Calculated properties

According to r2SCAN, NbAsO4 in Pna21 has a total magnetic moment of 0.00 μB per formula unit.

At the r2SCAN level, LiLaTc2O6 in R32 shows a net magnetic moment of 0.00 μB per formula unit.